compound, symmetry, case, theory, paramagnet's gap by DMFT [eV], paramagnet's largest lasting local moment along one axis by DMFT [μB], largest instantaneous local moment along one axis by DMFT [μB]
Pd₆NiTiTe, I4/mmm, "double counting: fixed, bands: pbesol, kelvin: 600", "PBEsol+DMFT at 600 K with a fixed double counting, paramagnetic", 0.0, 0.81, 1.57